{"formula": "Al₂Co₂Ga", "sg": "P3m1", "xc": "DFT-PBEsol", "volume of the conventional unit cell [Å³]": 66.18, "number of formula units Z": 1, "volume per atom [Å³]": 13.24}
{"formula": "OSeZn₂", "sg": "I4̄2d", "xc": "DFT-r2SCAN", "volume of the conventional unit cell (16 atoms) [Å³]": 262.6}
{"formula": "Fe₃Ge₅O₁₄Rb₂", "sg": "P1̄", "xc": "PBE+U", "volume of the conventional unit cell [Å³]": 344.4, "number of atoms in the cell": 24}
{"formula": "AlGeHSr", "sg": "P3m1", "xc": "PET-OMAD-S (machine-learned potential)", "volume of the conventional unit cell [Å³]": 74.93, "number of atoms in the cell": 4}
{"formula": "MoN₂W", "sg": "P3m1", "xc": "PET-OMAD-S (machine-learned potential)", "volume of the conventional unit cell [Å³]": 45.97, "number of atoms in the cell": 4, "volume per atom [Å³]": 11.49}
{"formula": "MgO", "sg": "Pm-3m", "xc": "DFT-HSE06", "volume of the conventional unit cell [Å³]": 17.96, "number of formula units Z": 1, "volume per atom [Å³]": 8.980}
{"formula": "MgBi2O4", "sg": "C2/m", "xc": "DFT-HSE06", "volume of the conventional unit cell (Z = 2) [Å³]": 205.1}
{"formula": "indium suboxide", "sg": "Pn3̄m", "xc": "revTPSS", "volume of the conventional unit cell [Å³]": 128.4, "number of formula units Z": 2}
{"formula": "Ti4GeSi7", "sg": "C2", "xc": "PET-OMat-S (machine-learned potential)", "volume of the conventional unit cell (24 atoms) [Å³]": 345.4}
{"formula": "Cd₃Hg₈Te₁₂Ti", "sg": "P1", "xc": "r2SCAN+rVV10", "volume of the conventional unit cell [Å³]": 829.2, "number of formula units Z": 1}
{"formula": "Co₂NbPt", "sg": "P4/mmm", "xc": "SevenNet-0 (machine-learned potential)", "volume of the conventional unit cell [Å³]": 54.45, "number of formula units Z": 1}
{"formula": "GeO₆Sr₂Ti", "sg": "Fm3̄m", "xc": "DFT-HSE06", "volume of the conventional unit cell (40 atoms) [Å³]": 454.0}
{"formula": "Cs2Sn2Te5", "sg": "C2/c", "xc": "r2SCAN+rVV10", "volume of the conventional unit cell [Å³]": 3223, "number of formula units Z": 8}
{"formula": "Au₃Zr₂", "sg": "P4/nmm", "xc": "DFT-r2SCAN", "volume of the conventional unit cell [Å³]": 192.3, "number of atoms in the cell": 10, "volume per atom [Å³]": 19.23}
{"formula": "cubic bismuth dioxide", "xc": "DFT-PBEsol", "volume of the conventional unit cell (12 atoms) [Å³]": 162.2}
{"formula": "Cd₂Pb₂SSn₄Te₇", "sg": "Cm", "xc": "PET-OMat-S (machine-learned potential)", "volume of the conventional unit cell [Å³]": 1047, "number of atoms in the cell": 32}
{"formula": "cadmoselite (cadmium selenide)", "xc": "DFT-PBEsol", "volume of the conventional unit cell [Å³]": 113.3, "number of atoms in the cell": 4}
{"formula": "GaBr2", "sg": "C2/m", "xc": "rev-vdW-DF2", "volume of the conventional unit cell (12 atoms) [Å³]": 385.9}
{"formula": "Hf₂NbO₈Zr", "sg": "Pmm2", "xc": "MACE-MPA-0 (machine-learned potential)", "volume of the conventional unit cell [Å³]": 135.5, "number of atoms in the cell": 12, "volume per atom [Å³]": 11.30}
{"formula": "Cr₄N₅V", "sg": "R3̄m", "xc": "DFT-PBEsol", "volume of the conventional unit cell (hexagonal axes, Z = 3) [Å³]": 253.2}
{"formula": "NaLiTe", "sg": "Pnma", "xc": "r2SCAN+rVV10", "volume of the conventional unit cell [Å³]": 289.1, "number of formula units Z": 4}
{"formula": "BGaIn₂P₄", "sg": "Pmm2", "xc": "DFT-PBEsol", "volume of the conventional unit cell [Å³]": 160.3, "number of formula units Z": 1, "volume per atom [Å³]": 20.04}
{"formula": "YAg2In4", "sg": "P4/mmm", "xc": "PET-MAD-S 1.6 (machine-learned potential)", "volume of the conventional unit cell (7 atoms) [Å³]": 163.8}
{"formula": "Sr2FeNbO6", "sg": "P4/mmm", "xc": "MACE-MPA-0 (machine-learned potential)", "volume of the conventional unit cell (10 atoms) [Å³]": 132.2}
{"formula": "AgAlGeS₄", "sg": "I4̄", "xc": "TM", "volume of the conventional unit cell (Z = 2) [Å³]": 299.0}
{"formula": "Li₄NbO₁₂Ta₃", "sg": "Im3̄m", "xc": "DFT-HSE06", "volume of the conventional unit cell [Å³]": 482.1, "number of formula units Z": 2, "volume per atom [Å³]": 12.05}
{"formula": "DyFe4Si2", "sg": "Pnnm", "xc": "DFT-r2SCAN", "volume of the conventional unit cell (Z = 2) [Å³]": 198.2, "volume per atom [Å³]": 14.16}
{"formula": "Be₄NiO₅", "sg": "Pca2₁", "xc": "r2SCAN+U", "volume of the conventional unit cell [Å³]": 596.8, "number of formula units Z": 8}
{"formula": "AlN₂Y", "sg": "P4/mmm", "xc": "MACE-MPA-0 (machine-learned potential)", "volume of the conventional unit cell (4 atoms) [Å³]": 49.21}
{"formula": "tetragonal tungsten trioxide", "sg": "P4/ncc", "xc": "DFT-r2SCAN", "volume of the conventional unit cell [Å³]": 217.5, "number of atoms in the cell": 16}
{"formula": "Ba8Sr7WO4(O2)14", "sg": "P1", "xc": "DFT-r2SCAN", "volume of the conventional unit cell [Å³]": 777.1, "number of formula units Z": 1}
{"formula": "SnSi3O8", "sg": "R3m", "xc": "DFT (LDA)", "volume of the conventional unit cell (hexagonal axes) [Å³]": 683.5, "number of formula units Z": 3}